Computed values

Mg6Cu16Si7 [Fm-3m], (331) slab; r²SCAN; surface energy: 1.27 J/m2
Mn2Co4AlSn [R-3m], (10-17) slab; r²SCAN; surface energy: 2.08 J/m2